First-principles data

At the SevenNet-0 (machine-learned potential) level, InSnO3 (space group P-31m) shows a frequency of the lowest Γ-point optical mode (negative values denote imaginary frequencies) of 85.29 cm⁻¹.